Computed values

compound & symmetry & functional & remark & net magnetic moment per formula unit [μB] \\
\hline
Mn$_{3}$InGaAs$_{4}$ & P3m1 & r²SCAN+rVV10 & - & 10.91 \\
Ti5Ga4 & P63/mcm & DFT (r2SCAN) & the magnetic order is undecided & 2.45 \\
TiTa$_{2}$Co$_{3}$ & R$\bar{3}$m & DFT (PBE) & - & 0.00 \\
Rh$_{7}$Ir$_{2}$ & P$\bar{3}$1m & DFT (r2SCAN) & - & 0.00 \\
Cs$_{2}$HgBr$_{4}$ & P2$_{1}$/c & r²SCAN+rVV10 & - & 0.00 \\
LiPbH$_{3}$ & Pm$\bar{3}$m & DFT (r2SCAN) & - & 0.00 \\
vacancy-ordered double perovskite Cs$_{2}$SnBr$_{6}$ & Fm$\bar{3}$m & HSEsol & - & 0.00 \\
RbCuF4 & P-62m & DFT (r2SCAN) & - & 0.00 \\
monoclinic Na$_{2}$CoSiO$_{4}$ & - & DFT (r2SCAN) & the magnetic order is undecided & 0.00 \\
GaGeH$_{3}$CO$_{3}$ & P$\bar{1}$ & r²SCAN+D4 & - & 0.00 \\
Sr$_{2}$NiO$_{3}$Br & P4/nmm & r²SCAN+rVV10 & another spin order may be lower & 1.00 \\
Cs$_{3}$AuSn$_{2}$ & I$\bar{4}$2m & DFT (r2SCAN) & - & 0.00 \\
LiMn$_{3}$S$_{6}$ & P$\bar{3}$m1 & r²SCAN+rVV10 & - & 10.0 \\
KVF$_{3}$ & R$\bar{3}$m & r²SCAN+U & - & 0.00 \\
Nb$_{3}$IrB$_{3}$ & Cmcm & DFT (PBE) & - & 0.00 \\
TaOs$_{4}$Al$_{3}$ & Im$\bar{3}$m & DFT (r2SCAN) & - & 0.00 \\